[LAK] Ge3MoSi3W2 [C2] (remark: doubtful: it includes the strain energy of another functional's geometry): E_mix (ref. W2MoSi6 and W2MoGe6, both C222) = 33.92 meV/atom